First-principles data

Q: What does r2SCAN+rVV10 shifted to the HSE06 gap give for K₂TeBr₂Cl₄ [I4/m]?
A: The static refractive index n(0) is 2.07, the ε_inf is 4.27, the 589 nm refractive index is 2.20, the Δn(λ → ∞) is 0.160, the Δn(589 nm) is 0.246 and the reciprocal dispersive power is 9.1.

Task: estimate the r2SCAN+rVV10 shifted to the HSE06 gap result for C₁₆H₁₆CuN₄O₈ [P-1].
Answer: static refractive index n(0) 1.79, ε_inf 3.22, 589 nm refractive index 1.85, Δn(λ → ∞) 0.421, Δn(589 nm) 0.490 and threshold energy for direct absorption of 1 per micrometer 2.44 eV

Q: What does r2SCAN+U shifted to the HSE06 gap give for U₃KO₉ [Cmmm]?
A: The static refractive index n(0) is 2.04, the ε_inf is 4.18, the 589 nm refractive index is 2.12, the Δn(λ → ∞) is 0.059, the Δn(589 nm) is 0.068 and the reciprocal dispersive power is 18.

Q: What does r2SCAN+rVV10 shifted to the HSE06 gap give for CuCeRaS₃ [Cmcm]?
A: The static refractive index n(0) is 2.24, the ε_inf is 5.04, the 589 nm refractive index is 2.32, the Δn(λ → ∞) is 0.084, the Δn(589 nm) is 0.104 and the threshold energy for direct absorption of 1 per micrometer is 3.08 eV.

Q: What does r2SCAN+rVV10 shifted to the HSE06 gap give for C₂₀H₂₈Ag₂N₄O₁₀S₂ [P-1]?
A: The static refractive index n(0) is 1.77, the ε_inf is 3.15, the 589 nm refractive index is 1.82, the Δn(λ → ∞) is 0.258, the Δn(589 nm) is 0.289 and the reciprocal dispersive power is 26.

Task: estimate the r2SCAN shifted to the HSE06 gap result for PuK₂RbO₅ [Immm].
Answer: static refractive index n(0) 1.91, ε_inf 3.65, 589 nm refractive index 1.99, Δn(λ → ∞) 0.021, Δn(589 nm) 0.050 and reciprocal dispersive power 13

Q: What does r2SCAN+rVV10 shifted to the HSE06 gap give for HgCsSbCl₆ [P312]?
A: The static refractive index n(0) is 1.85, the ε_inf is 3.43, the 589 nm refractive index is 1.92, the Δn(λ → ∞) is 0.016, the Δn(589 nm) is 0.021 and the reciprocal dispersive power is 19.

Task: estimate the r2SCAN+U shifted to the HSE06 gap result for VOF [P21].
Answer: static refractive index n(0) 2.08, ε_inf 4.31, 589 nm refractive index 2.29, Δn(λ → ∞) 0.061, Δn(589 nm) 0.106 and threshold energy for direct absorption of 1 per micrometer 2.33 eV

Task: estimate the r2SCAN+rVV10 shifted to the HSE06 gap result for Rb2TcCl6 [Fm-3m].
Answer: static refractive index n(0) 1.88, ε_inf 3.54, 589 nm refractive index 1.95, reciprocal dispersive power 17, threshold energy for direct absorption of 1 per micrometer 3.50 eV and calculated energy difference ΔE (absorption onset minus band gap) 0.37 eV

Task: estimate the r2SCAN+rVV10 shifted to the HSE06 gap result for Ce₂SeCl₂F₂ [R-3m].
Answer: static refractive index n(0) 1.91, ε_inf 3.64, 589 nm refractive index 1.94, Δn(λ → ∞) 0.002, Δn(589 nm) 0.006 and reciprocal dispersive power 35

Q: What does r2SCAN shifted to the HSE06 gap + spin-orbit coupling give for Fr₂H₂Po [C2/c]?
A: The static refractive index n(0) is 2.12, the ε_inf is 4.50, the 589 nm refractive index is 2.41, the Δn(λ → ∞) is 0.025, the Δn(589 nm) is 0.044 and the threshold energy for direct absorption of 1 per micrometer is 2.57 eV.

Q: What does r2SCAN+rVV10 shifted to the HSE06 gap give for RbSrPuCl6 [P-31c]?
A: The static refractive index n(0) is 1.58, the ε_inf is 2.49, the 589 nm refractive index is 1.59, the Δn(λ → ∞) is 0.026, the Δn(589 nm) is 0.027 and the reciprocal dispersive power is 55.